First-principles data

Formula  Symmetry  System  Functional  Remark  Result
Nb4Co3Ir  I4/mmm  -4.5% uniaxial strain along [110]  HSE06 hybrid DFT  -  volume 14 Å³ per atom
TiTaFePt  F-43m, No. 216  lattice parameters set to TiTaFeCo values  r2SCAN meta-GGA  -  average DOS within approximately ±0.2 eV of the Fermi level 1.002 states/eV per atom; mean Fermi velocity ⟨v_F⟩ 3.311 10⁵ m/s; spin polarization ratio near the Fermi energy 1.41 %; polycrystalline shear modulus in the Voigt-Reuss-Hill approximation 56.32 GPa; aggregate Young's modulus Y (VRH) 159.3 GPa; elastic tensor component C11 351.9 GPa
Fe2CoRhAl4  R-3m  double counting: fixed, bands: pbesol, kelvin: 600  PBEsol+DMFT at 600 K with a fixed double counting  -  relative DMFT spectral weight of the magnetic ions at the poorer gap edge (taken as 0 for no gap or a gap set by a wide band) 0.00 %
Cs2RbMn3Cl9  R-3m  -  r2SCAN+U+rVV10  -  Néel temperature 63 K; mean-field transition temperature T_MF 121 K; Weiss temperature θ_W -130 K; magnon bandwidth 13 meV; speed of the fastest magnons 5.3 km s⁻¹; spin-wave velocity along the slowest direction 3.4 km s⁻¹
NbMn2P12  C2/c, No. 15  -  r2SCAN meta-GGA  -  magnetic moment 0.0 μB per atom
Ca3Co4O9  P1, No. 1  -  r2SCAN+U  -  effective mass of electrons along the crystallographic a axis 11 m0
Hf2BC  Cmcm, No. 63  -  r2SCAN meta-GGA  -  compression modulus 218 GPa
RbAg2BiCl6  R3, No. 146  -  r2SCAN + SOC  -  valence-band spin splitting Δ_v 5 meV; VB spin-splitting coefficient α 0.17 eV Å; magnitude of the conduction-band spin splitting 47 meV
Ca3Pt3Ga8  Immm, No. 71  -  r2SCAN meta-GGA  -  minimum platinum–gallium bond distance d_min 2.53 Å; minimum calcium–platinum bond distance d_min 3.01 Å; minimum calcium–gallium bond distance d_min 3.07 Å
monolayer WSSe (Se side down)/molybdenum(100) interface  -  -  r2SCAN+rVV10 with HSE06 band edges  this method failed a lab check: a barrier's change between two contacts, against spectra  barrier height Φ_Bn 0.791 eV; barrier height Φ_Bp 1.139 eV
hexagonal La2O3  -  (F_O + Ge_La) complex  r2SCAN meta-GGA  the host may rearrange around F_O–Ge_La(-2)  metastable transition level ε(2−/−) measured from the VBM 3.33 eV; metastable transition level ε(3−/2−) measured from the VBM 3.84 eV
ordered W0.25Mo0.75Fe2  P3m1, No. 156  -  r2SCAN meta-GGA  -  W 5d projected DOS at the Fermi level (states/eV per W atom) 0.74; Mo 4d projected DOS at the Fermi level (states/eV per Mo atom) 0.82; Fe 3d projected DOS at the Fermi level (states/eV per Fe atom) 0.54